AgMg4(AsO4)3 (I-42d); DFT (r2SCAN); G-modulus: 61.7 GPa; Young modulus: 159 GPa; Poisson coefficient: 0.29; volumetric mass density: 4.57 g/cm^3; modulus of hydrostatic compression: 125 GPa; universal elastic anisotropy index: 0.28